Simulation summary

* Mn2Co (I4/mmm): r2SCAN electrons per atom (filled shells, Mn 3d) 5.7, band centre from the Fermi level (filled shells, Mn 3d) -2.48 eV, electrons per atom (filled shells, Co 3d) 7.9, band centre from the Fermi level (filled shells, Co 3d) -1.80 eV
* LaNi2Zn10 (Fmmm): r2SCAN electrons per atom (filled shells, La 5d) 3.3, band centre from the Fermi level (filled shells, La 5d) -2.25 eV, electrons per atom (filled shells, La 4f) 0.2, band centre from the Fermi level (filled shells, La 4f) -1.89 eV, electrons per atom (filled shells, Ni 3d) 9.0, band centre from the Fermi level (filled shells, Ni 3d) -1.72 eV
* ZnIrSbO6 (P42nm): r2SCAN electrons per atom (filled shells, Zn 3d) 9.9, band centre from the valence band top (filled shells, Zn 3d) -4.50 eV, electrons per atom (filled shells, Ir 5d) 6.3, band centre from the valence band top (filled shells, Ir 5d) -4.00 eV, electrons per atom (filled shells, Sb 5s) 0.7, band centre from the valence band top (filled shells, Sb 5s) -8.82 eV
* AmEuO₆VZr (#8): r2SCAN+U electrons per atom (filled shells, Am 5f) 6.4, band centre from the Fermi level (filled shells, Am 5f) -0.78 eV, electrons per atom (filled shells, Zr 4d) 1.8, band centre from the Fermi level (filled shells, Zr 4d) -5.69 eV, electrons per atom (filled shells, V 3d) 3.1, band centre from the Fermi level (filled shells, V 3d) -3.13 eV
* PaRb₂Sc₂Te₆ (#12): r2SCAN+rVV10 electrons per atom (filled shells, Te 5s) 1.7, band centre from the valence band top (filled shells, Te 5s) -10.95 eV, electrons per atom (filled shells, Te 5p) 4.7, band centre from the valence band top (filled shells, Te 5p) -2.56 eV
* I₆NaPb₂Tl (#146): r2SCAN+rVV10 electrons per atom (filled shells, I 5p) 5.4, band centre from the valence band top (filled shells, I 5p) -1.55 eV
* Ba₉N₂Sb₃ (#164): r2SCAN+rVV10 electrons per atom (filled shells, N 2p) 4.7, band centre from the Fermi level (filled shells, N 2p) -2.67 eV
* Mg₃Sc₂Y₃ (#71): r2SCAN electrons per atom (filled shells, Y 4d) 2.4, band centre from the Fermi level (filled shells, Y 4d) -1.03 eV, electrons per atom (filled shells, Sc 3d) 1.8, band centre from the Fermi level (filled shells, Sc 3d) -0.73 eV
* Al₃PdZn (#64): r2SCAN electrons per atom (filled shells, Pd 4d) 9.3, band centre from the Fermi level (filled shells, Pd 4d) -4.53 eV, electrons per atom (filled shells, Zn 3d) 10, band centre from the Fermi level (filled shells, Zn 3d) -7.52 eV, electrons per atom (filled shells, Al 3p) 2.3, band centre from the Fermi level (filled shells, Al 3p) -3.99 eV
* Mn₂MoTa₃ (#123): r2SCAN electrons per atom (filled shells, Ta 5d) 4.0, band centre from the Fermi level (filled shells, Ta 5d) -2.55 eV, electrons per atom (filled shells, Mo 4d) 5.4, band centre from the Fermi level (filled shells, Mo 4d) -2.24 eV, electrons per atom (filled shells, Mn 3d) 5.9, band centre from the Fermi level (filled shells, Mn 3d) -1.77 eV
* Ga₄HfTa₂ (#139): r2SCAN electrons per atom (filled shells, Hf 5d) 3.0, band centre from the Fermi level (filled shells, Hf 5d) -2.26 eV, electrons per atom (filled shells, Ta 5d) 4.2, band centre from the Fermi level (filled shells, Ta 5d) -2.55 eV, electrons per atom (filled shells, Ga 4s) 1.0, band centre from the Fermi level (filled shells, Ga 4s) -7.53 eV
* Y2NiTe (R3m): r2SCAN+rVV10 electrons per atom (filled shells, Y 4d) 2.1, band centre from the Fermi level (filled shells, Y 4d) -2.32 eV, electrons per atom (filled shells, Ni 3d) 8.9, band centre from the Fermi level (filled shells, Ni 3d) -1.98 eV, electrons per atom (filled shells, Te 5s) 1.7, band centre from the Fermi level (filled shells, Te 5s) -11.90 eV